Simulation summary

When I2 Mg5 O12 [P1, No. 1] is calculated with r2SCAN shifted to the HSE06 gap, the refractive index at 589 nm (at 25° from b) is 1.81, the refractive index at 589 nm (at 25° from a) is 1.83 and the refractive index at 589 nm (at 34° from c) is 1.85.

We ran r2SCAN shifted to the HSE06 gap on ZnRhF6 [R-3] and found that its refractive index at 589 nm (across c) is 1.92 and its refractive index at 589 nm (along c) is 2.15.